cubic La₄Rh₃ [I4̄3d] by DFT (r2SCAN) => square root of the per-axis mean-square displacement (MSD) of La at 298 K 0.113 angstrom, square root of the per-axis mean-square displacement (MSD) of Rh at 298 K 0.149 angstrom
calcite-type vanadium(III) borate by r2SCAN+U => square root of the per-axis mean-square displacement (MSD) of V at 298 K 0.055 angstrom, square root of the per-axis mean-square displacement (MSD) of B at 298 K 0.064 angstrom, square root of the per-axis mean-square displacement (MSD) of O at 298 K 0.068 angstrom
monoclinic RhSb₂ (rhodium diantimonide) [P2₁/c] by DFT (r2SCAN) => square root of the per-axis mean-square displacement (MSD) of Rh at 298 K 0.063 angstrom, square root of the per-axis mean-square displacement (MSD) of Sb at 298 K 0.070 angstrom
triclinic LaB₂O₄Cl [P1̄] by DFT (r2SCAN) => square root of the per-axis mean-square displacement (MSD) of La at 298 K 0.078 angstrom, square root of the per-axis mean-square displacement (MSD) of B at 298 K 0.083 angstrom, square root of the per-axis mean-square displacement (MSD) of O at 298 K 0.097 angstrom, square root of the per-axis mean-square displacement (MSD) of Cl at 298 K 0.119 angstrom
tetragonal EuCuSeF [P4/nmm] by DFT (r2SCAN) => square root of the per-axis mean-square displacement (MSD) of Eu at 298 K 0.094 angstrom, square root of the per-axis mean-square displacement (MSD) of Cu at 298 K 0.155 angstrom, square root of the per-axis mean-square displacement (MSD) of Se at 298 K 0.104 angstrom, square root of the per-axis mean-square displacement (MSD) of F at 298 K 0.104 angstrom
orthorhombic Rb₂Pd₃S₄ [Fddd] by DFT (r2SCAN) => square root of the per-axis mean-square displacement (MSD) of Rb at 298 K 0.176 angstrom, square root of the per-axis mean-square displacement (MSD) of Pd at 298 K 0.126 angstrom, square root of the per-axis mean-square displacement (MSD) of S at 298 K 0.137 angstrom
orthorhombic Sc₃NiC₄ [Immm] by DFT (r2SCAN) => square root of the per-axis mean-square displacement (MSD) of Sc at 298 K 0.058 angstrom, square root of the per-axis mean-square displacement (MSD) of Ni at 298 K 0.057 angstrom, square root of the per-axis mean-square displacement (MSD) of C at 298 K 0.067 angstrom
delafossite CuCoO₂ [R3̄m] by r2SCAN+U => square root of the per-axis mean-square displacement (MSD) of Cu at 298 K 0.086 angstrom, square root of the per-axis mean-square displacement (MSD) of Co at 298 K 0.051 angstrom, square root of the per-axis mean-square displacement (MSD) of O at 298 K 0.062 angstrom